Task: estimate the r2SCAN+D3(BJ) result for epsilon-InSe.
Answer: cell volume V 236.5 Å³ and number of formula units Z 4

Task: estimate the MACE-MPA-0 (machine-learned potential) result for Mg<sub>3</sub>HfTi<sub>2</sub>Ag<sub>6</sub> (Cmmm, no. 65).
Answer: cell volume 440.5 Å³ and number of formula units Z 2